At the DFT (PBEsol) level, K₂TlAsF₆ (#146) shows a unit cell volume (hexagonal axes, 30 atoms) of 563.1 Å³ and a volume per atom of 18.77 Å³.

According to DFT (r2SCAN), Ir4B (P21/m) has a conventional cell volume of 524.4 Å³ and a number of atoms in the cell of 40.

According to WC, NbSi₃C₂Ge₂ (#115) has a unit cell volume of 116.4 Å³, a number of formula units Z of 1 and a volume per atom of 14.55 Å³.

According to PET-OMat-S (machine-learned potential), BaAg2AlSn (Imm2) has a cell volume (10 atoms) of 261.0 Å³.

At the PET-OMat-S (machine-learned potential) level, NaAgLiRhH₆ (#156) shows a cell volume V (Z = 1) of 120.9 Å³.

At the DFT (PBEsol) level, TaWMo₂P₄ (#156) shows a volume of the conventional unit cell (8 atoms) of 115.8 Å³.

According to r2SCAN0, Ba2Mg2As2O (I4/mmm) has a unit cell volume of 327.2 Å³ and a number of atoms in the cell of 14.

According to DFT (r2SCAN), Sr₂Si₅ (#38) has a unit cell volume of 314.2 Å³, a number of atoms in the cell of 14 and a volume per atom of 22.44 Å³.

At the SevenNet-l3i5+D3(BJ) (machine-learned potential) level, BiInTe₃ (#8) (remark: doubtful) shows a unit cell volume (10 atoms) of 315.8 Å³.

At the PET-OMat-S (machine-learned potential) level, rhombohedral Sb (R-3m) shows a unit cell volume (hexagonal axes, 6 atoms) of 192.1 Å³.

According to DFT (r2SCAN), TiSn(BO₃)₂ (#146) has a conventional cell volume (hexagonal axes, Z = 3) of 350.1 Å³.

At the HSE12s level, Ti₆Zn₂AlIn₃ (#107) shows a unit cell volume of 415.5 Å³ and a number of formula units Z of 2.